Calculated properties

[HISS] Ni5AuIn2 in I4/mmm (remark: another spin order may be lower): net magnetic moment = 4.60 μB per formula unit
[r²SCAN] Sn4P3 in R-3m: net magnetic moment = 0.00 μB per formula unit
[r²SCAN] TiNi2Rh in P4/mmm: net magnetic moment = 0.7 μB per formula unit
[r²SCAN] Hf3Co in Imm2: net magnetic moment = 0.66 μB per formula unit